ordered Sn0.5Ge0.5Te in P4/mmm, #123 by MACE-MPA-0 (machine-learned potential) (remark: doubtful: the cell and its end members may not have kept one structure) => SnTe–GeTe mixing energy (Fm-3m endmembers as reference) 25.42 meV per atom